Calculated properties

Within DFT (HSE06), orthorhombic MgV2O5 (magnesium vanadium oxide) (Cmcm) is found to have a HSE06 generalized Kohn–Sham gap underlying the G₀W₀ calculation of 3.86 eV.